Crystal, Symmetry, Functional, Remark, Result
MnSn₂O₆, P4₂/mnm, r2SCAN+U, -, volume of the unit cell (18 atoms) 200.5 Å³; volume per atom 11.14 Å³
Pt₂Ru₂GeSi₃, Pm, WC, -, volume of the unit cell (8 atoms) 116.1 Å³; volume per atom 14.51 Å³
TiNi₂Rh, P4/mmm, r2SCAN meta-GGA, -, volume of the unit cell 49.32 Å³; number of formula units Z 1
NbAu, P4/mmm, MACE-MPA-0 (machine-learned potential), -, volume of the unit cell (Z = 1) 35.25 Å³; volume per atom 17.63 Å³
RuAl₁₂, Im-3, PET-OMat-S (machine-learned potential), -, volume of the unit cell 425.4 Å³; number of atoms in the cell 26
Ni5Sn, Cmmm, HSE06 hybrid DFT, "doubtful: the cells may be in different spin or electronic states, so their differences needn't come from the stated change", volume of the unit cell 141.7 Å³; number of formula units Z 2
Lu₆WO₁₂, R-3, DFT (PBE), -, volume of the unit cell (hexagonal axes) 747.8 Å³; number of formula units Z 3
CsICl₆, R-3m, AM05, -, "volume of the unit cell (hexagonal axes, 24 atoms) 808.2 Å³"
fcc Ir, Fm-3m, DFT-LDA, -, volume of the unit cell 55.34 Å³; number of atoms in the cell 4; volume per atom 13.83 Å³
BaAl4Se7, Pc, r2SCAN meta-GGA, -, volume of the unit cell (Z = 2) 642.7 Å³; volume per atom 26.78 Å³
ScHf₂Sn, Cmcm, r2SCAN meta-GGA, -, volume of the unit cell 373.6 Å³; number of atoms in the cell 16; volume per atom 23.35 Å³
ScIr₃Al₂, P-3m1, r2SCAN meta-GGA, -, volume of the unit cell (Z = 1) 86.40 Å³
AgC4N3, P-1, r2SCAN+D4, -, volume of the unit cell 238.4 Å³; number of atoms in the cell 16
Ga₅N₃Sb₂, R3m, DFT (PBEsol), -, "volume of the unit cell (hexagonal axes, Z = 3) 492.1 Å³; volume per atom 16.40 Å³"
Pt₅PdCo₄Ni₂, Imm2, EAM (force field), -, volume of the unit cell 307.8 Å³; number of atoms in the cell 24
EuSnSb₂, P3m1, DFT (PBEsol), -, volume of the unit cell (4 atoms) 162.5 Å³